Calculated properties

SevenNet-0 (machine-learned potential) run on Al3OS2Y9 (P-3m1, trigonal) finished: cell volume (15 atoms) = 384.3 Å³, volume per atom = 25.62 Å³
PET-OMAD-S (machine-learned potential) run on ordered Hg0.5Zn0.5Te (P-4m2, tetragonal) finished: volume of the conventional unit cell = 124.6 Å³, number of atoms in the cell = 4
PET-OMat-S (machine-learned potential) run on LaCoAl4 (Pmma) finished: volume of the conventional unit cell = 219.2 Å³, number of formula units Z = 2
r²SCAN run on zinc-blende AlAs (F-43m) finished: volume of the conventional unit cell (Z = 4) = 183.1 Å³
r²SCAN run on Rh16Sc6Si7 (Fm-3m, cubic) finished: volume of the unit cell = 1702 Å³, number of atoms in the cell = 116, volume per atom = 14.67 Å³
MACE-MPA-0+D3(BJ) (machine-learned potential) run on Br3HSi (P63, hexagonal) finished: unit-cell volume = 297.8 Å³, number of formula units Z = 2
optB86b-vdW run on AlC2V4Zn (P-6m2, hexagonal) finished: cell volume V (8 atoms) = 95.25 Å³
r²SCAN+D3(BJ) run on AlGa5Te6 (Cm, monoclinic) finished: cell volume V = 734.0 Å³, number of atoms in the cell = 24
PBEsol run on Al2FeMnPt2Ti2 (P-4m2, tetragonal) finished: unit cell volume = 107.5 Å³, number of formula units Z = 1
r²SCAN run on InAl3Sb4 (Pmn21) finished: unit cell volume = 491.8 Å³, number of formula units Z = 2
HSE06+D3 run on CS2 (P42/mnm, tetragonal) finished: unit cell volume = 185.8 Å³, number of formula units Z = 2, volume per atom = 30.97 Å³
HSE06 run on P3Sb4Se (Pm, monoclinic) (remark: doubtful: it relaxed to a cell whose proportions differ from the given one's by over 8%) finished: unit-cell volume (Z = 1) = 195.2 Å³